Crystal, Space group, Functional, 24 component of the elastic stiffness tensor in Voigt notation [GPa], 25 component of the elastic stiffness tensor in Voigt notation [GPa], 26 component of the elastic stiffness tensor in Voigt notation [GPa], 34 component of the elastic stiffness tensor in Voigt notation [GPa], 35 component of the elastic stiffness tensor in Voigt notation [GPa], 36 component of the elastic stiffness tensor in Voigt notation [GPa]
C6H6BBrO2, P-1, r²SCAN+rVV10, -13.8, 2.0, -0.6, -3.4, 1.4, -1.2